Simulation summary

tetragonal CaIrSi (#129) by r2SCAN => incompressibility 81 GPa
monoclinic BiSnS₂Cl (#12) by r²SCAN+rVV10 => Bader volume averaged over Bi sites 23.5 Å³, Bader volume averaged over Sn sites 21.8 Å³, Bader volume averaged over S sites 27.9 Å³, Bader volume averaged over Cl sites 31.6 Å³
orthorhombic La₄FeSb₂S₁₀ (#57), neutral S vacancy (V_S), lattice site 8e, (x, y, z) = (0.21, 0.59, 0.6), at the S-rich chemical potential by r2SCAN => formation energy of the unrelaxed defect 2.47 eV, change in total magnetization 0.0 μ_B
Ba2Pd3ZnGe4 (P-4m2) by r2SCAN => dNN(Pd–Ge) 2.57 angstrom, dNN(Zn–Ge) 2.61 angstrom, dNN(Ba–Ge) 3.44 angstrom